DFT results

DFT (r2SCAN) gives NiCu<sub>3</sub>Al<sub>4</sub> in P4/mmm a bulk modulus B of 147 GPa. DFT (r2SCAN) gives Co<sub>4</sub>Ni<sub>3</sub>Pt in P4/mmm a bulk modulus B of 222 GPa. DFT (PBEsol) predicts that MnP-type CrP in Pnma has a bulk modulus B of 222 GPa. MACE-MPA-0+D3(BJ) (machine-learned potential) gives CdTiO<sub>3</sub> in Pnma a bulk modulus B of 196 GPa. When it is measured, the bulk modulus is 212 GPa (perovskite, adiabatic aggregate value).